Calculated properties

CdGa2O2 (C2/m) / r2SCAN / magnetic moment: 0.00 μB per formula unit
N8 Na4 Si5 (Pba2) / r2SCAN / net magnetic moment: 0.00 μB/formula unit